Within r²SCAN + SOC, free holes in ordered Ga$_{0.5}$Al$_{0.5}$P (space group #160) is found to have a Seebeck coefficient at 900 K (doping 1e+18 per cm³) of 706 μV/K, a Seebeck coefficient at 900 K (doping 1e+19 per cm³) of 508 μV/K, a Seebeck coefficient at 900 K (doping 1e+20 per cm³) of 313 μV/K and a Seebeck coefficient at 900 K (doping 1e+21 per cm³) of 134 μV/K.
Within r²SCAN + SOC, electrons in Cs2Te5 (space group Cmcm) (remark: The undoped crystal's own electrons and holes change the coefficient by 10 μV/K or more up to 10¹⁸ per cm³ at 600 K and up to 10¹⁹ at 900 K, and the second set's often at heavier doping and lower temperature too. Those values hang on the gap, and on giving electrons and holes the same relaxation time. r2SCAN usually makes a gap too narrow. HSE06 gives these bands a gap of 0.83 eV) is found to have a Seebeck coefficient at 900 K (doping 1e+18 per cm³) of -217 μV/K, a Seebeck coefficient at 900 K (doping 1e+19 per cm³) of -362 μV/K, a Seebeck coefficient at 900 K (doping 1e+20 per cm³) of -248 μV/K and a Seebeck coefficient at 900 K (doping 1e+21 per cm³) of -91 μV/K.
Mobile electrons in Ag$_2$CdSnS$_4$ (space group #6) was studied in r²SCAN + SOC (remark: The undoped crystal's own electrons and holes change the coefficient by 10 μV/K or more up to 10¹⁹ per cm³ at 300 K, up to 10¹⁹ at 600 K and up to 10²⁰ at 900 K, and the second set's often at heavier doping and lower temperature too. Those values hang on the gap, and on giving electrons and holes the same relaxation time. r2SCAN can close a real gap. HSE06 gives these bands a gap of 0.41 eV), where its Seebeck coefficient at 900 K (doping 1e+18 per cm³) equals -52 μV/K, its Seebeck coefficient at 900 K (doping 1e+19 per cm³) equals -60 μV/K and its Seebeck coefficient at 900 K (doping 1e+20 per cm³) equals -104 μV/K.
Within HSE06 + SOC, mobile electrons in Ag$_6$TeO$_6$ (space group #148) is found to have a Seebeck coefficient at 900 K (doping 1e+18 per cm³) of -537 μV/K, a Seebeck coefficient at 900 K (doping 1e+19 per cm³) of -347 μV/K and a Seebeck coefficient at 900 K (doping 1e+20 per cm³) of -164 μV/K.
Within r²SCAN + SOC, free holes in GaS (space group #187) is found to have a Seebeck coefficient at 900 K (doping 1e+18 per cm³) of 618 μV/K, a Seebeck coefficient at 900 K (doping 1e+19 per cm³) of 420 μV/K and a Seebeck coefficient at 900 K (doping 1e+20 per cm³) of 224 μV/K.
Free holes in WS$_2$ (space group #187) was studied in HSE06 + SOC, where its Seebeck coefficient at 900 K (doping 1e+18 per cm³) equals 590 μV/K, its Seebeck coefficient at 900 K (doping 1e+19 per cm³) equals 393 μV/K, its Seebeck coefficient at 900 K (doping 1e+20 per cm³) equals 211 μV/K and its Seebeck coefficient at 900 K (doping 1e+21 per cm³) equals 92 μV/K.
Within r²SCAN + SOC, mobile electrons in BaZnP$_2$O$_7$ (space group #2) is found to have a Seebeck coefficient at 900 K (doping 1e+18 per cm³) of -561 μV/K, a Seebeck coefficient at 900 K (doping 1e+19 per cm³) of -364 μV/K and a Seebeck coefficient at 900 K (doping 1e+20 per cm³) of -178 μV/K.
N-type carriers in Na3BiO(OH)4·2H2O (space group P-1, triclinic) was studied in r²SCAN + SOC, where its Seebeck coefficient at 900 K (doping 1e+18 per cm³) equals -715 μV/K, its Seebeck coefficient at 900 K (doping 1e+19 per cm³) equals -516 μV/K, its Seebeck coefficient at 900 K (doping 1e+20 per cm³) equals -318 μV/K and its Seebeck coefficient at 900 K (doping 1e+21 per cm³) equals -114 μV/K.
Within r²SCAN + SOC, electrons in Bi2Ge2Se5 (space group P-3m1) (remark: The undoped crystal's own electrons and holes change the coefficient by 10 μV/K or more up to 10¹⁹ per cm³ at 600 K and up to 10²⁰ at 900 K, and the second set's often at heavier doping and lower temperature too. Those values, of which some even have their sign reversed, hang on the gap, and on giving electrons and holes the same relaxation time. r2SCAN usually makes a gap too narrow. HSE06 gives these bands a gap of 0.39 eV) is found to have a Seebeck coefficient at 900 K (doping 1e+18 per cm³) of 66 μV/K, a Seebeck coefficient at 900 K (doping 1e+20 per cm³) of -162 μV/K and a Seebeck coefficient at 900 K (doping 1e+21 per cm³) of -101 μV/K.
Holes in Ag2PtF6 (space group R-3) was studied in HSE06 + SOC (remark: The holes are so heavy that they may hop rather than move in bands, which the calculation assumes), where its Seebeck coefficient at 900 K (doping 1e+18 per cm³) equals 937 μV/K, its Seebeck coefficient at 900 K (doping 1e+19 per cm³) equals 738 μV/K, its Seebeck coefficient at 900 K (doping 1e+20 per cm³) equals 540 μV/K and its Seebeck coefficient at 900 K (doping 1e+21 per cm³) equals 342 μV/K.
Holes in K2LiVO4 (space group C2/m) was studied in r²SCAN + SOC (remark: The holes are so heavy that they may hop rather than move in bands, which the calculation assumes), where its Seebeck coefficient at 900 K (doping 1e+18 per cm³) equals 902 μV/K, its Seebeck coefficient at 900 K (doping 1e+19 per cm³) equals 703 μV/K, its Seebeck coefficient at 900 K (doping 1e+20 per cm³) equals 505 μV/K and its Seebeck coefficient at 900 K (doping 1e+21 per cm³) equals 308 μV/K.
Holes in Mg2TeS (space group R3m) was studied in HSE06 + SOC, where its Seebeck coefficient at 900 K (doping 1e+18 per cm³) equals 604 μV/K, its Seebeck coefficient at 900 K (doping 1e+19 per cm³) equals 406 μV/K, its Seebeck coefficient at 900 K (doping 1e+20 per cm³) equals 211 μV/K and its Seebeck coefficient at 900 K (doping 1e+21 per cm³) equals 66 μV/K.
Mobile electrons in BaCu$_2$SnS$_4$ (space group #152) was studied in r²SCAN + SOC (remark: The undoped crystal's own electrons and holes change the coefficient by 10 μV/K or more up to 10¹⁸ per cm³ at 900 K, and the second set's often at heavier doping and lower temperature too. Those values hang on the gap, and on giving electrons and holes the same relaxation time. r2SCAN usually makes a gap too narrow. HSE06 gives these bands a gap of 1.60 eV), where its Seebeck coefficient at 900 K (doping 1e+18 per cm³) equals -386 μV/K, its Seebeck coefficient at 900 K (doping 1e+19 per cm³) equals -238 μV/K and its Seebeck coefficient at 900 K (doping 1e+20 per cm³) equals -95 μV/K.
Electrons in Na2LiAlH6 (space group Fm-3m) was studied in HSE06 + SOC, where its Seebeck coefficient at 900 K (doping 1e+18 per cm³) equals -730 μV/K, its Seebeck coefficient at 900 K (doping 1e+19 per cm³) equals -531 μV/K, its Seebeck coefficient at 900 K (doping 1e+20 per cm³) equals -336 μV/K and its Seebeck coefficient at 900 K (doping 1e+21 per cm³) equals -158 μV/K.
Mobile electrons in Ba$_2$AgScO$_4$ (space group #123) was studied in HSE06 + SOC, where its Seebeck coefficient at 900 K (doping 1e+18 per cm³) equals -735 μV/K, its Seebeck coefficient at 900 K (doping 1e+19 per cm³) equals -537 μV/K, its Seebeck coefficient at 900 K (doping 1e+20 per cm³) equals -339 μV/K and its Seebeck coefficient at 900 K (doping 1e+21 per cm³) equals -146 μV/K.
Mobile electrons in ScWN$_3$ (space group #11) was studied in HSE06 + SOC, where its Seebeck coefficient at 900 K (doping 1e+18 per cm³) equals -646 μV/K, its Seebeck coefficient at 900 K (doping 1e+19 per cm³) equals -449 μV/K, its Seebeck coefficient at 900 K (doping 1e+20 per cm³) equals -263 μV/K and its Seebeck coefficient at 900 K (doping 1e+21 per cm³) equals -132 μV/K.